Formula	Space group	Case	Method	Remark	Result
Au4 In3 La1	R-3m	-	r²SCAN	-	wavelength at the reflectance minimum 550 nm; reflectance at the dip 64 %
Ge1 La4 Sb1 Se2	P2/m	-	r2SCAN+rVV10	-	D(EF) 0.29 per eV per atom
Hf2CuSi4	Cmcm	(010) surface, ending in Si over Hf	r²SCAN	-	vacuum work function 4.21 eV
h-BN	P6₃/mmc	F at an interstitial site	HSE	further charges may be stable	ZPL (e⁻ capture at q = 0) 4.62 eV; relaxation energy for electron capture in charge state 0 0.94 eV; classical barrier for nonradiative electron capture in the 0 charge state 3.61 eV; emission peak energy for radiative electron capture in charge state 0 3.68 eV; emission linewidth at room temperature for electron capture by the 0 charge state 0.79 eV
Mg7Sn	P-6m2	-	WC	-	theoretical bandgap energy 0.00 eV
As1 Mg1 P1 Sr2	Cmc2₁	-	r2SCAN+rVV10	-	stiffness matrix element C44 26.4 GPa; stiffness matrix element C55 39.4 GPa; stiffness matrix element C66 36.2 GPa
B4 Mg1	Pnma	-1.2% biaxial strain in the (100) plane	GGA-PBEsol	-	hole effective mass mh* harmonically averaged over directions 0.223 m_e; ΔE vs. the undeformed cell 2.946 meV per atom; average in-plane normal stress (+ tensile, − compressive) -4.408 GPa
Be2 N3 P1	Cmc2₁	N vacancy, site 8b at 0.16 0.17 0.38, in the growth that favours it most	r2SCAN with HSE06 band edges	further charges may be stable	formation energy E_f of the defect with charge +3 for a Fermi level at the top of the valence band -2.33 eV; formation energy E_f of the defect with charge +2 for a Fermi level at the top of the valence band -1.78 eV; formation energy E_f of the defect with charge +1 for a Fermi level at the top of the valence band -0.88 eV; formation energy E_f of the defect with charge 0 for a Fermi level at the top of the valence band 3.93 eV; formation energy E_f of the defect with charge -1 for a Fermi level at the top of the valence band 8.41 eV; formation energy E_f of the defect with charge -2 for a Fermi level at the top of the valence band 13.45 eV
Li3Zn2SbO6	C2/m	Li vacancy, site 2a at 0 0 0, in the growth that favours it most	r2SCAN with HSE06 band edges	further charges may be stable	formation energy with the Fermi level at midgap 0.64 eV
tetragonal CuBSe₂ (110)/rhombohedral MgTiO₃ (10-14) interface	-	-	r2SCAN+rVV10	-	work of separation 0.893 J m-2; shortest distance across the interface 1.34 Å; dipole-induced potential shift at the interface 0.450 eV
half-Heusler YNiSb	-	Se on the Sb site	r2SCAN with HSE06 band edges	-	(+/0) defect level above the top of the valence band 0.41 eV; (+/0) defect level below the bottom of the conduction band 0.03 eV
C7 Ge5 Ti2	R3m	on the lattice of Ti2Si5C7	r²SCAN	without LO-TO splitting	highest-frequency Γ mode without LO–TO splitting 871 cm⁻¹